Computed values

CrSeO3F in P-1 was studied in r2SCAN+U, where its energy above the convex hull equals 0.0 meV/atom and its density ρ equals 4.47 g/cm³.
Within HSE, Mo2PtNi in Cmmm is found to have a mean density of states in a window of roughly ±0.2 eV centred on EF of 0.613 states/eV per atom and a mean Fermi velocity ⟨vF⟩ of 4.885 10⁵ m/s.
TiRhSn in P-62m was studied in r²SCAN, where its absolute value of the spin moment μS at the Ti site (SOC included) equals 0.46 μB and its net spin magnetisation including spin-orbit coupling equals 0.32 μB per formula unit.
PuK2CsO5 in Immm was studied in HSE, where its calculated smallest direct band-gap energy Eg,dir equals 3.17 eV.
Nb2O5(100) (C2/c) grown on Y3GaO6(110) (Cmc2_1) was studied in r2SCAN+rVV10, where its work of separation equals 1.09 J/m2, its minimum atom–atom distance between film and substrate equals 2.01 angstrom and its interface dipole equals 1.47 eV.
Co2Ni in C2/m was studied in r²SCAN, where its cell volume per atom equals 10.6 Å^3/atom.
Within HSE06 with r2SCAN's spin-orbit shift, 1L-ZrSeS/1L-Mo0.75W0.25Se2 is found to have a calculated bandgap of Mo0.75W0.25Se2 of 1.78 eV and a calculated bandgap of ZrSeS of 1.38 eV.
Ca2Rh2Si in C2/c was studied in r²SCAN, where its average Bader volume of Ca equals 14.2 Å3, its average Bader volume of Rh equals 27.2 Å3 and its average Bader volume of Si equals 17.9 Å3.
β-Na2S2 was studied in r²SCAN, where its energy above the convex hull equals 0.0 meV/atom, its E_coh per atom equals 3.02 eV/atom and its density ρ equals 2.08 g/cm³. In the lab, Na2S2 (P63/mmc) shows a density of 2.05 g/cm³ (β, Li2O2 type).
CrSbO4 in P2_1/c was studied in r2SCAN+U, where its AFM ordering temperature (TN) equals 23 K, its MFA critical temperature Tc equals 33 K, its TCW equals -33 K, its magnon band width equals 6.3 meV, its maximum magnon velocity equals 2.9 km/s and its slowest magnon speed equals 1.5 km/s.
CaSn2Se3 in Immm was studied in r2SCAN with spin–orbit coupling, where its valence-band spin splitting equals 0.00 meV, its linear spin-splitting coefficient for holes equals 0.00 eV Å, its conduction band spin-splitting energy equals 0.00 meV and its coefficient α of the linear-in-k spin splitting in the conduction band equals 0.00 eV Å.
C10H20Cl3NbO2 in P-1 was studied in r2SCAN+rVV10, where its number of electrons in occupied 2p states per O atom equals 4.2, its band center ε_2p − E_VBM of occupied O states equals -5.05 eV, its number of electrons in occupied 3p states per Cl atom equals 5.5 and its band center ε_3p − E_VBM of occupied Cl states equals -2.37 eV.